Simulation summary

With r²SCAN, we obtain for BaCO3 (R3m) (T = 300 K) an isochoric heat capacity of 1.84 MJ/(m³ K).

With r²SCAN+U, we obtain for RbCrS2O8 (P-3) (T = 600 K) an isochoric heat capacity of 2.55 MJ/(m³ K).